DFT results

LiGaS2 in Amm2 by SOGGA → ΔE vs. I-42d order 130.3 meV per atom